rev-vdW-DF2 gives trigonal BaAu$_2$Te$_2$ (P$\bar{3}$m1, no. 164) a lowest optical phonon at the zone centre (negative if imaginary) of -27.62 cm⁻¹.